Calculated properties

With optB88-vdW, we obtain for cubic Sc2O3 in Ia-3 a volume of the unit cell of 957.6 Å³, a number of atoms in the cell of 80 and a volume per atom of 11.97 Å³.
Calculations on SrSnO3 in Imma with r2SCAN+D3(BJ) yield a volume of the unit cell of 262.9 Å³, a number of formula units Z of 4 and a volume per atom of 13.15 Å³.
Calculations on Li3Te in Pm-3m with PBEsol yield a volume of the unit cell of 70.91 Å³, a number of formula units Z of 1 and a volume per atom of 17.73 Å³.
Calculations on CsRbPdCuCl₆ in I4̄m2 with PBEsol yield a volume of the unit cell (Z = 2) of 465.4 Å³.
Calculations on Sr₂VO(AsO₄)₂ in Cc with r2SCAN+U yield a volume of the unit cell (56 atoms) of 728.6 Å³.
Calculations on NaYbSe₂ in P6₃/mmc with r2SCAN+rVV10 yield a volume of the unit cell (8 atoms) of 199.6 Å³.
Calculations on Heusler Ni2NbGa in Fm-3m with r2SCAN yield a volume of the unit cell of 209.0 Å³ and a number of atoms in the cell of 16.
With PBEsol, we obtain for ZrSnC₂ in P4̄m2 a volume of the unit cell of 64.70 Å³ and a number of formula units Z of 1.